Sn2VSe5S (Cm) by PBEsol+SOC (remark: another spin order may be lower) -> net moment per formula unit 0.95 μB
PuIn (P4/mmm) by r²SCAN -> net moment per formula unit 0.00 μB
Cs4NiPdO4 (C2/m) by r²SCAN+rVV10 -> net moment per formula unit 0.00 μB
Co5Pd (P-3m1) by WC -> net moment per formula unit 8.87 μB